Calculated properties

ZnAu2MgSr (space group I-4m2, #119) was studied in DFT (r2SCAN), where its Au–Zn nearest-neighbor distance equals 2.69 angstrom, its Mg–Au nearest-neighbor distance equals 2.69 angstrom and its Sr–Au nearest-neighbor distance equals 3.33 angstrom.
SnMnK2I6 (space group R-3, #148) was studied in r²SCAN+U+rVV10, where its Mn–I nearest-neighbor distance equals 2.91 angstrom, its Sn–I nearest-neighbor distance equals 3.15 angstrom and its K–I nearest-neighbor distance equals 3.46 angstrom.
Ru5Mg3P4 (space group Pm, #6) was studied in DFT (r2SCAN), where its Ru–P nearest-neighbor distance equals 2.29 angstrom and its Mg–P nearest-neighbor distance equals 2.59 angstrom.
Within DFT (r2SCAN), Cs2TlRuOF5 (space group I4mm) is found to have a Ru–O nearest-neighbor distance of 1.78 angstrom, a Ru–F nearest-neighbor distance of 2.01 angstrom, a Tl–O nearest-neighbor distance of 2.64 angstrom and a Cs–F nearest-neighbor distance of 3.28 angstrom.
Within DFT (r2SCAN), InIr2Mg (space group Fm-3m, #225) is found to have an Ir–In nearest-neighbor distance of 2.73 angstrom and a Mg–Ir nearest-neighbor distance of 2.73 angstrom.
NbSeI (space group R3m, #160) was studied in r²SCAN+rVV10, where its Nb–Se nearest-neighbor distance equals 2.53 angstrom and its Nb–I nearest-neighbor distance equals 2.98 angstrom.
Zr3Ba4S10 (space group I4/mmm, #139) was studied in r²SCAN+rVV10, where its Zr–S nearest-neighbor distance equals 2.50 angstrom and its Ba–S nearest-neighbor distance equals 3.09 angstrom.
SnAu2BaSb (space group I-4m2, #119) was studied in r²SCAN+rVV10, where its Au–Au nearest-neighbor distance equals 2.73 angstrom, its Au–Sb nearest-neighbor distance equals 2.84 angstrom, its Au–Sn nearest-neighbor distance equals 2.84 angstrom and its Ba–Au nearest-neighbor distance equals 3.63 angstrom.
La6RuAu2O (space group P21/c) was studied in DFT (r2SCAN), where its La–O nearest-neighbor distance equals 2.63 angstrom, its La–Ru nearest-neighbor distance equals 2.79 angstrom and its La–Au nearest-neighbor distance equals 3.09 angstrom.
Within DFT (r2SCAN), Zn6TaZr (space group P4/mmm, #123) is found to have a Ta–Zn nearest-neighbor distance of 2.75 angstrom, a Zn–Zn nearest-neighbor distance of 2.75 angstrom and a Zr–Zn nearest-neighbor distance of 2.80 angstrom.
Within DFT (r2SCAN), W9C4 (space group R32, #155) is found to have a W–C nearest-neighbor distance of 2.09 angstrom.
BiCa2BaAs (space group P4mm, #99) was studied in r²SCAN+rVV10, where its Ca–As nearest-neighbor distance equals 2.81 angstrom, its Ba–As nearest-neighbor distance equals 3.12 angstrom and its Ca–Bi nearest-neighbor distance equals 3.32 angstrom.
Within DFT (r2SCAN), RbNaCuF6 (space group Ima2) is found to have a Cu–F nearest-neighbor distance of 1.79 angstrom, a Na–F nearest-neighbor distance of 2.19 angstrom and a Rb–F nearest-neighbor distance of 2.71 angstrom.
Within DFT (r2SCAN), Pd5Y2Ge3 (space group Cmc2_1, #36) is found to have a Pd–Ge nearest-neighbor distance of 2.42 angstrom, an Y–Ge nearest-neighbor distance of 2.85 angstrom and an Y–Pd nearest-neighbor distance of 2.90 angstrom.
DyTbK2Te4 (space group P2/m, #10) was studied in r²SCAN+rVV10, where its Dy–Te nearest-neighbor distance equals 3.09 angstrom, its Tb–Te nearest-neighbor distance equals 3.10 angstrom and its K–Te nearest-neighbor distance equals 3.47 angstrom.
Np3ScK4O12 (space group C2/m, #12) was studied in r²SCAN+U, where its Np–O nearest-neighbor distance equals 2.01 angstrom, its Sc–O nearest-neighbor distance equals 2.16 angstrom and its K–O nearest-neighbor distance equals 2.95 angstrom.